Calculated properties

- B2 ZnMn (Pm-3m): PBEsol unit cell volume 25.35 Å³, number of atoms in the cell 2
- monoclinic Sc2CrN3 (#12): PBEsol unit cell volume (12 atoms) 122.9 Å³, volume per atom 10.24 Å³